derived from AMSET without the carriers' screening of phonons (r²SCAN's bands fitted to HSE06's, with spin-orbit coupling), and from the phonons' Boltzmann equation (r²SCAN+rVV10) gives Bi2SeS2 in Pnma a dimensionless figure of merit at 900 K, optimized over hole concentration, with the phonon thermal conductivity scaled from 300 K of 0.65.